B3LYP gives AlI3 in P2_1/c, no. 14 (remark: it relaxed far from the starting structure) a unit cell volume (Z = 4) of 2600 Å³.
r²SCAN gives In5Zr5Nb4N6 in P3m1 a cell volume of 316.8 Å³ and a number of atoms in the cell of 20.
HSEsol predicts that LiV3O8 in P2_1/m, no. 11 has a volume of the unit cell of 263.0 Å³, a number of formula units Z of 2 and a volume per atom of 10.96 Å³.
PET-OMat-S (machine-learned potential) predicts that RhCo in R-3m, no. 166 has a unit-cell volume (hexagonal axes) of 76.38 Å³ and a number of atoms in the cell of 6.
PBEsol predicts that Fe2NiZnP in P4/mmm, no. 123 (remark: not the ground state) has a cell volume V of 69.08 Å³ and a number of atoms in the cell of 5.
r²SCAN predicts that Zn2InNO2 in Cmc2_1, no. 36 has a volume of the unit cell (Z = 4) of 313.0 Å³.
r²SCAN+rVV10 predicts that BaZn4Si3 in P4/mmm, no. 123 has a cell volume V (Z = 1) of 149.6 Å³.
MACE-MPA-0 (machine-learned potential) predicts that η-AuSn4 in Ccce, no. 68 has a cell volume V of 524.1 Å³ and a number of atoms in the cell of 20.
r²SCAN gives alpha-cristobalite SiO2 in P41212 a unit-cell volume (12 atoms) of 171.9 Å³.
r²SCAN+rVV10 gives Ti6Nb3NiPd2 in Cmmm, no. 65 a volume of the unit cell of 381.4 Å³ and a number of atoms in the cell of 24.
r²SCAN+rVV10 gives NaAlTe2 in I4/mcm, no. 140 a conventional cell volume (16 atoms) of 459.4 Å³ and a volume per atom of 28.71 Å³.
PBE predicts that AgBiCr2O8 in I-4, no. 82 has a unit cell volume of 311.5 Å³ and a number of atoms in the cell of 24.
r²SCAN+rVV10 predicts that BaBr3 in P2_1/m, no. 11 has a conventional cell volume of 261.7 Å³, a number of formula units Z of 2 and a volume per atom of 32.71 Å³.
PET-MAD-S 1.6+D3(BJ) (machine-learned potential) predicts that KAg2RhF6 in R-3, no. 148 has a unit cell volume (hexagonal axes) of 456.8 Å³ and a number of formula units Z of 3.
r²SCAN gives Ni6Ru7Al12Te in P-4m2 a unit cell volume of 707.7 Å³ and a number of formula units Z of 2.
PET-OMat-S+D3(BJ) (machine-learned potential) gives rock-salt MgTe a cell volume V (8 atoms) of 203.2 Å³ and a volume per atom of 25.40 Å³.
LDA predicts that GeSi4C5 in I-4 has a cell volume of 206.8 Å³ and a number of formula units Z of 2.
r²SCAN+U gives Ag3V4O12 in P1, no. 1 a volume of the unit cell (38 atoms) of 486.8 Å³ and a volume per atom of 12.81 Å³.
r²SCAN predicts that Fe3RuRh2 in P-3m1 has a unit cell volume of 80.70 Å³ and a number of atoms in the cell of 6.
r²SCAN gives cubic SrZrO3 in Pm-3m, no. 221 a unit-cell volume of 71.34 Å³, a number of atoms in the cell of 5 and a volume per atom of 14.27 Å³.
r²SCAN+D3(BJ)+SOC gives TlGa4AlSb6 in P3m1, no. 156 a unit cell volume of 356.9 Å³ and a number of atoms in the cell of 12.
PBEsol gives Nb4Co4Ga2SbAs in I-4, no. 82 a cell volume (24 atoms) of 372.2 Å³.
r²SCAN predicts that wurtzite BP in P6_3mc, no. 186 has a unit cell volume of 46.68 Å³ and a number of formula units Z of 2.
PBEsol gives pyrite-type MgTe2 in Pa-3, no. 205 a cell volume V (Z = 4) of 341.9 Å³.
PBEsol predicts that Cd4ZnSe4Te in C2, no. 5 has a conventional cell volume (20 atoms) of 561.7 Å³ and a volume per atom of 28.09 Å³.
HSE06 predicts that Cu2ZnSnTe2S2 in C2, no. 5 has a unit cell volume of 387.8 Å³ and a number of atoms in the cell of 16.
r²SCAN gives LuV2O6 in C2/m, no. 12 a cell volume (Z = 2) of 248.6 Å³.
EAM (force field) gives B2 MgAu in Pm-3m a unit-cell volume (Z = 1) of 38.17 Å³.
r²SCAN gives Zr6WPd in I4/mmm, no. 139 a conventional cell volume (16 atoms) of 333.4 Å³.
r²SCAN predicts that AlB2-type YB2 has a cell volume (3 atoms) of 36.45 Å³ and a volume per atom of 12.15 Å³.
LDA predicts that Pt4Pd in R-3m has a volume of the conventional unit cell (hexagonal axes) of 218.1 Å³ and a number of formula units Z of 3.
r²SCAN gives AlPbO3 in P-31m, no. 162 a unit cell volume of 149.3 Å³ and a number of atoms in the cell of 10.